Computed values

| formula | symmetry | theory | calculated absorption onset relative to the band gap [eV] | E_onset (direct absorption, α = 10/μm) [eV] | linear absorption coefficient (direct transitions, 589 nm) [per μm] | theoretical maximum power conversion efficiency of a 0.5 μm thick solar cell from direct absorption [%] |
|---|---|---|---|---|---|---|
| monoclinic Na2CeNpTe4 | P2/m, No. 10 | r2SCAN+rVV10 shifted to the HSE06 gap | 0.20 | 2.15 | 7.2 | 22.8 |
| tetragonal MgGaTiO4 | P4122, No. 91 | r2SCAN+U shifted to the HSE06 gap | 0.21 | 4.06 | 0.00 | 7.5 |
| Zn2Cr5(PO4)6 | P-1 | r2SCAN+U shifted to the HSE06 gap | 0.62 | 5.75 | 0.00 | 4.7 |
| CeCuBr6 | C2/m | r2SCAN+rVV10 shifted to the HSE06 gap | 0.19 | 2.11 | 8.9 | 20.2 |
| tetragonal In2SeS2 | I41md, No. 109 | r2SCAN+rVV10 shifted to the HSE06 gap | 0.03 | 3.80 | 0.00 | 8.0 |
| orthorhombic CaAu2SiTe4 | I222, No. 23 | r2SCAN+rVV10 shifted to the HSE06 gap | 0.94 | 2.49 | 1.7 | 14.6 |
| hexagonal ZrS2 (zirconium disulfide) | P63/mmc, No. 194 | r2SCAN+rVV10 shifted to the HSE06 gap | 0.65 | 2.58 | 0.00 | 10.7 |
| monoclinic MgZnNi4O8 | C2/m, No. 12 | r2SCAN+U shifted to the HSE06 gap | 0.70 | 3.24 | 0.00 | 8.5 |
| monoclinic FrAgCu2Se2 | C2/m, No. 12 | r2SCAN+rVV10 shifted to the HSE06 gap | 0.03 | 3.00 | 0.00 | 9.4 |
| rhombohedral AuSiP | R3m, No. 160 | r2SCAN shifted to the HSE06 gap | 0.26 | 1.87 | 14 | 24.1 |
| Ta2Se9 | P-1 | r2SCAN+rVV10 shifted to the HSE06 gap | 0.07 | 2.15 | 7.5 | 30.1 |
| K3PuSb2Te6 | C2/m | r2SCAN+rVV10 shifted to the HSE06 gap | 0.14 | 2.80 | 1.5 | 17.3 |
| C6H6I2N2O | P-1 | r2SCAN+rVV10 shifted to the HSE06 gap | 0.16 | 3.18 | 0.00 | 3.2 |
| trigonal HgVCl2 | P-3m1, No. 164 | r2SCAN+U+rVV10 shifted to the HSE06 gap | 0.50 | 2.60 | 0.00 | 9.1 |
| rhombohedral TiV(PO4)3 | R3c, No. 161 | r2SCAN shifted to the HSE06 gap | 0.05 | 2.94 | 0.00 | 8.9 |
| trigonal PbHgNpCl6 | P-31c, No. 163 | r2SCAN+rVV10 shifted to the HSE06 gap | 0.05 | 1.51 | 1.8 | 17.5 |
| monoclinic CsCuRuF6 | C2/c, No. 15 | r2SCAN shifted to the HSE06 gap | 0.03 | 2.38 | 0.00 | 14.5 |
| monoclinic MgPd2F8 | C2/m, No. 12 | r2SCAN shifted to the HSE06 gap | 0.08 | 3.28 | 0.00 | 2.7 |
| tetragonal NiNbO4 | I41md, No. 109 | r2SCAN+U shifted to the HSE06 gap | 0.01 | 2.20 | 0.00 | 19.5 |
| orthorhombic TcP3 | Pnma, No. 62 | r2SCAN shifted to the HSE06 gap | 0.03 | 1.78 | 16 | 29.5 |
| hexagonal Li2Ba2BiP | P-6m2, No. 187 | r2SCAN+rVV10 shifted to the HSE06 gap | 0.31 | 1.97 | 19 | 23.5 |
| trigonal Ba3PbSn2O9 | P-3m1, No. 164 | r2SCAN shifted to the HSE06 gap | 0.48 | 3.45 | 5.0 | 19.3 |
| monoclinic Na2USnS4 | P2/m, No. 10 | r2SCAN shifted to the HSE06 gap | 0.31 | 2.47 | 0.94 | 17.3 |
| tetragonal HgCdTe2 | P-4m2, No. 115 | r2SCAN+rVV10 shifted to the HSE06 gap | 0.04 | 2.10 | 10 | 22.9 |